Simulation summary

cubic Y6Mg23Rh (Fm-3m, #225) was studied in r²SCAN, where its volume-normalized absorption cross section of a small nanosphere in water (400–700 nm) equals 16 μm²/μm³ and its volume-normalized absorption cross section of a small nanosphere in water (700–1350 nm) equals 3.4 μm²/μm³. Within r²SCAN, tetragonal BaMg4In2 (P42/mnm, #136) is found to have a volume-normalized absorption cross section of a small nanosphere in water (400–700 nm) of 15 μm²/μm³ and a volume-normalized absorption cross section of a small nanosphere in water (700–1350 nm) of 4.2 μm²/μm³. monoclinic Mg2Pd3P2 (C2/m, #12) was studied in r²SCAN, where its volume-normalized absorption cross section of a small nanosphere in water (400–700 nm) equals 19 μm²/μm³ and its volume-normalized absorption cross section of a small nanosphere in water (700–1350 nm) equals 6.9 μm²/μm³. Within r²SCAN, tetragonal YRhGa6 (P4/mmm, #123) is found to have a volume-normalized absorption cross section of a small nanosphere in water (400–700 nm) of 13 μm²/μm³ and a volume-normalized absorption cross section of a small nanosphere in water (700–1350 nm) of 5.0 μm²/μm³. tetragonal PrNiB4 (I4/mmm, #139) was studied in r²SCAN, where its volume-normalized absorption cross section of a small nanosphere in water (400–700 nm) equals 17 μm²/μm³ and its volume-normalized absorption cross section of a small nanosphere in water (700–1350 nm) equals 6.0 μm²/μm³. Within r²SCAN, tetragonal Hf5NbSi4 (P4/m, #83) is found to have a volume-normalized absorption cross section of a small nanosphere in water (400–700 nm) of 13 μm²/μm³ and a volume-normalized absorption cross section of a small nanosphere in water (700–1350 nm) of 5.7 μm²/μm³. Within r²SCAN, Ti4C (R-3m) is found to have a volume-normalized absorption cross section of a small nanosphere in water (400–700 nm) of 14 μm²/μm³ and a volume-normalized absorption cross section of a small nanosphere in water (700–1350 nm) of 6.4 μm²/μm³. rhombohedral LaYGeS (R3m, #160) was studied in r²SCAN+rVV10, where its volume-normalized absorption cross section of a small nanosphere in water (400–700 nm) equals 16 μm²/μm³ and its volume-normalized absorption cross section of a small nanosphere in water (700–1350 nm) equals 7.9 μm²/μm³.